DFT results

| Crystal | Space group | System | Method | Remark | Result |
|---|---|---|---|---|---|
| LaZrN2 | R-3m, rhombohedral | - | DFT-PBEsol | - | volume per atom 14.2 Å³/atom |
| NiNb3S6 | P6322, hexagonal | - | DFT-r2SCAN | - | incompressibility 88 GPa |
| AgNbTeO6 | P-31c | - | r²SCAN with spin–orbit coupling | The undoped crystal's own electrons and holes change the coefficient by 10 μV/K or more up to 10¹⁸ per cm³ at 600 K and up to 10¹⁹ at 900 K, and the second set's often at heavier doping and lower temperature too. Those values, of which some even have their sign reversed, hang on the gap, and on giving electrons and holes the same relaxation time. r2SCAN usually makes a gap too narrow. HSE06 gives these bands a gap of 1.99 eV | 600 K intrinsic carrier concentration 8.1e+16 per cm³; 900 K intrinsic carrier concentration 2.5e+18 per cm³ |
| CaCu5 | P6/mmm | - | DFT-r2SCAN | - | stiffness coefficient c11 148 GPa; stiffness coefficient c12 72.4 GPa; stiffness coefficient c13 76.9 GPa; stiffness coefficient c33 197 GPa; stiffness coefficient c44 45.0 GPa |
| CdSO4 | Cmcm | at 300 K | DFT-r2SCAN | - | median speed of heat-carrying phonons along the highest-κ direction 2.1 km/s |
| Ca2NbN3 | C2/c | - | DFT-HSE06 | - | calculated band gap 2.05 eV |
| Bi6IrO12 | R-3 | - | DFT-r2SCAN | - | NN Ir–O separation 1.95 angstrom; NN Bi–O separation 2.17 angstrom |
| ZnAl2TeSe3 | P1, triclinic | for T = 300 K | r²SCAN+rVV10 | - | phonon frequency below which 50% of the heat is carried for a grain size of 100 nm 51 1/cm; phonon frequency below which 90% of the heat is carried for a grain size of 100 nm 102 1/cm |
| TeO3 | Pna21, orthorhombic | - | DFT-r2SCAN | - | m*_DOS (electrons) 0.40 m0; electron effective density of states (Nc) at 300 K 6.4e+18 per cm³; ΔE to next CB 1.22 eV; hole effective mass mh* 5.1 m0; density of states effective mass of holes 11 m0; NV (300 K) 9.6e+20 per cm³ |
| TiAs2O7 | C2/c | Ti on As's site | r²SCAN with HSE06 band edges | - | number of singly occupied orbitals in the +2 charge state 1; number of singly occupied orbitals in the +1 charge state 0.00; number of singly occupied orbitals in the -1 charge state 0.00 |
| Cs3AsCl6 | P21/c, monoclinic | - | r²SCAN+rVV10 | - | electric field gradient Vzz at As 0.55 ×10²¹ V/m²; asymmetry parameter η of the As EFG tensor 0.67; abs(CQ) for As 4.16 MHz; highest nuclear quadrupole resonance frequency of arsenic 2.23 MHz |
| HfMnGaC | P-6m2, hexagonal | magnetic ordering: ferromagnetic | DFT-PBEsol | - | volume per atom 13.2 Å³/atom |
| CdHgS2 | Cm, monoclinic | - | DFT-HSE06 | - | calculated band gap 1.14 eV |
| KBi4F13 | I-4, tetragonal | - | r²SCAN shifted to the HSE06 gap with spin–orbit coupling | - | direct-transition absorption onset at α = 1 × 10⁴ cm⁻¹ 5.99 eV; calculated absorption onset relative to the band gap 0.19 eV; direct-transition absorption onset at α = 10 × 10⁴ cm⁻¹ 6.08 eV; direct absorption coefficient at 589 nm 0.00 per μm; theoretical maximum power conversion efficiency of a 0.5 μm thick solar cell from direct absorption 0.0 % |
| V2FeNiIr2Al2 | P-4m2 | - | DFT-r2SCAN | - | electric field gradient Vzz at V -1.04 ×10²¹ V/m²; asymmetry parameter η of the V EFG tensor 0.16; abs(CQ) for V 1.31 MHz; highest nuclear quadrupole resonance frequency of vanadium 0.279 MHz; electric field gradient Vzz at Fe 1.44 ×10²¹ V/m²; asymmetry parameter η of the Fe EFG tensor 0.00 |
| AgInSeS | Cc, monoclinic | hydrogen interstitial | r²SCAN+rVV10 with HSE06 band edges | - | charge-state transition level (0/+1) referenced to the VBM 1.21 eV; charge-state transition level (0/+1) under the CBM 0.01 eV |
| MnCu2Zn6 | C2/m | - | DFT-r2SCAN | - | largest on-site spin moment (sphere-integrated) 3.70 μ_B |
| spinel CdIn2Se4 | - | - | r²SCAN+rVV10 | - | volume per atom 26.4 Å³/atom |
| CsLiUP2S8 | R-3c | - | r²SCAN+rVV10 | - | ΔE_hull 0.0 meV per atom; E_coh per atom 4.14 eV atom⁻¹; ρ 3.57 g/cm3; formation energy per atom including spin-orbit coupling -1.050 eV atom⁻¹ |
| GaN channel with an a-Si0.8Ti0.2O1.71N0.19 dielectric | - | - | r²SCAN with hybrid band edges | a learned potential made the glass | ΔEv (barrier for holes) 1.201 eV |
| CaMg2Zn10 | Fmmm, orthorhombic | - | DFT-r2SCAN | - | abs(CQ) for Mg 2.92 MHz; highest nuclear quadrupole resonance frequency of magnesium 0.800 MHz |
| AcAs | Fm-3m, cubic | - | DFT-r2SCAN | - | magnetic moment per atom 0.00 Bohr magnetons per atom |
| Cs5TaS4Br2 | Amm2, orthorhombic | - | r²SCAN+rVV10 | - | abs(CQ) for Br 28.9 MHz; highest nuclear quadrupole resonance frequency of bromine 14.7 MHz |
| La3Pt2Zn2Ge4 | Immm, orthorhombic | neutral vacant zinc site, μ_Zn at the Zn-rich limit | DFT-r2SCAN | - | formation energy without structural relaxation 1.09 eV; net magnetic moment change Δμ 0.0 μ_B |